Calculated properties

formula  space group  system  theory  remark  result
Se-for-As substitution at the TiN/In0.5Ga0.5As interface, TiN(001) ∥ In0.5Ga0.5As(001)  -  areal density 1.44 × 10¹⁴ cm⁻²  DFT-HSE06  the reference site may not be converged; an idealized interface; the same calculation in r2SCAN failed its lab check on Si and Ge  dopant energy at the interface relative to that in bulk In0.5Ga0.5As -1.21 eV
orthorhombic BaSrTa2O7  Immm  -  DFT-r2SCAN  -  ΔE_hull 0.0 meV per atom; cohesive energy 6.93 eV atom⁻¹; mass per unit volume 7.31 g/cm3; E_form (SOC) -3.328 eV atom⁻¹
orthorhombic Au4Zn2In  Cmcm  -  DFT-r2SCAN  -  PDOS(EF) of gold 5d orbitals per eV per atom of Au 0.070; PDOS(EF) of zinc 3d orbitals per eV per atom of Zn 0.006; PDOS(EF) of indium 5s orbitals per eV per atom of In 0.11; PDOS(EF) of indium 5p orbitals per eV per atom of In 0.38
film of titanium(0001) on zirconium silicate (101) (zircon structure)  -  -  r2SCAN+rVV10  -  interfacial spacing d 1.90 Å
tetragonal BiGa2Te4  I4/m  -  DFT-HSE06  -  calculated E_gap 0.7 eV
tetragonal ZrTiGe2O8  I-4  -  DFT-PBEsol  -  εs 26
hexagonal Ru2B3  P6_3/mmc  shear strain of +2.25% between the [11-20] and [0001] directions  revTPSS  -  average DOS within approximately ±0.2 eV of the Fermi level 0.204 states/eV per atom
Tl2GaAlTe4  I-42m  -  DFT-r2SCAN  -  calculated E_gap 0.9 eV
beta-NbPt3  -  -  DFT-r2SCAN  -  resistivity × MFP, worst axis 39.2 ×10⁻¹⁶ Ω m²
double perovskite Sr2CaIrO6  -  -  DFT-r2SCAN  -  stiffness coefficient c44 59.9 GPa; stiffness coefficient c55 52.0 GPa; stiffness coefficient c66 75.3 GPa; stiffness coefficient c15 -3.0 GPa; stiffness coefficient c25 5.0 GPa; stiffness coefficient c35 -6.8 GPa
orthorhombic Sr8Co4Fe4O23  Imm2  -  r2SCAN+U  -  ΔE_hull 40 meV per atom; mass per unit volume 5.58 g/cm3
orthorhombic Sc7Ru2Se2  Imm2  -  DFT-r2SCAN  -  formation energy per atom -0.9 eV atom⁻¹
hexagonal WMnP2  P6_3/mmc  -  DFT-r2SCAN  -  Vzz at the W nucleus -10.1 ×10²¹ V/m²; W quadrupolar asymmetry parameter ηQ 0.00; Vzz at the Mn nucleus -2.83 ×10²¹ V/m²; Mn quadrupolar asymmetry parameter ηQ 0.00; modulus of the manganese nuclear quadrupole coupling e²Qq/h 22.6 MHz; highest ν_NQR(Mn) 6.78 MHz
trigonal SrIr2P2  P3_221  -  DFT-r2SCAN  -  net magnetic moment μ 0.0 μB per atom
monoclinic InIrO4  P2/c  -  DFT-r2SCAN  -  DOS at the Fermi level (SOC included) 0.31 per eV per atom
CuAu-ordered InAlAs2  P-4m2  Al vacancy  r2SCAN+rVV10 with HSE06 band edges  further charges may be stable  (2-/3-) charge transition level above the VBM 1.03 eV; (2-/3-) charge transition level below the CBM 0.49 eV